Mg16Cr3S19 (R3) by harmonic phonons (r²SCAN, with PBEsol+U's Born charges) → first phonon band gap edge ratio from r2SCAN (upper/lower, 1 when there is no gap) 1, zero-point energy (ZPE) calculated with r2SCAN 41.3 meV per atom, r²SCAN-calculated S_vib at 298 K 980 J/(mol K), C_V(298 K) from r2SCAN harmonic phonons 855 J/(mol K)